First-principles data

1. RuCoAl2 in Fm-3m: DFT-PBE unit cell volume 202.2 Å³, number of atoms in the cell 16
2. Sn2HfTiO6 in Fm-3m: DFT (LDA) unit cell volume 498.7 Å³, number of formula units Z 4, volume per atom 12.47 Å³
3. BaSb2 in P21/m: DFT-PBEsol unit cell volume (6 atoms) 202.8 Å³, volume per atom 33.80 Å³
4. Ag1 F3 Na2 in P-3m1: DFT (LDA) unit cell volume (6 atoms) 72.21 Å³
5. Bi4 O7 in P-1: DFT-r2SCAN unit cell volume (22 atoms) 343.9 Å³
6. SrCaZr2O6 in P4/mmm: SevenNet-0 (machine-learned potential) unit cell volume 146.1 Å³, number of formula units Z 1
7. trifluorosilane (SiHF3) in R3m: optB86b-vdW unit cell volume (hexagonal axes, Z = 3) 228.2 Å³
8. Sc3InGa2N6 in P3m1: DFT (LDA) unit cell volume 157.8 Å³, number of formula units Z 1
9. Fe1 Ir2 Zr3 in Cmmm: DFT-r2SCAN unit cell volume 418.3 Å³, number of atoms in the cell 24
10. Al2 Bi2 Na1 Rb1 Sb6 in Pmn21: r2SCAN+rVV10 unit cell volume 789.4 Å³, number of formula units Z 2
11. C2 Si1 Zr1 in P-4m2: DFT-HSE06 unit cell volume (4 atoms) 52.83 Å³
12. Ba5NiBi2 in Pbam: r2SCAN+rVV10 unit cell volume (16 atoms) 644.3 Å³, volume per atom 40.27 Å³
13. Ti3Nb2Pt in Cmmm: DFT-r2SCAN unit cell volume (24 atoms) 395.3 Å³
14. molybdenum(III) bromide (MoBr3) in Pmmn: DFT-r2SCAN unit cell volume 501.4 Å³, number of atoms in the cell 16, volume per atom 31.34 Å³
15. Cr(BF4)F in C2/c: r2SCAN+U unit cell volume (28 atoms) 383.9 Å³
16. Ce1 O4 Sn1 in P4/mmm: PBE0 unit cell volume (6 atoms) 72.29 Å³
17. Ba2CuAu3Bi4 in P-4m2: r2SCAN+rVV10 unit cell volume 278.4 Å³, number of formula units Z 1, volume per atom 27.84 Å³
18. Hf1 Si2 Ta1 in P4/mmm: DFT-r2SCAN unit cell volume (Z = 1) 71.45 Å³
19. magnesium scandium selenide (MgSc2Se4) in P-42m: DFT-PBEsol unit cell volume 198.1 Å³, number of atoms in the cell 7
20. Al1 B1 N2 in Pmn21: PET-OMat-S (machine-learned potential) unit cell volume (8 atoms) 65.13 Å³
21. P2 Sb2 Zn4 Zr1 in P4/mmm: DFT-PBEsol unit cell volume 190.3 Å³, number of formula units Z 1, volume per atom 21.15 Å³
22. Ba2 Ge1 Pt4 Sb3 in P-4m2: DFT-r2SCAN unit cell volume (Z = 1) 234.6 Å³, volume per atom 23.46 Å³
23. CuPt-ordered AlGaAs2: DFT-r2SCAN unit cell volume (hexagonal axes) 273.8 Å³, number of formula units Z 3, volume per atom 22.82 Å³
24. W4Mo3 in I4/mmm: MACE-MPA-0 (machine-learned potential) unit cell volume (14 atoms) 222.2 Å³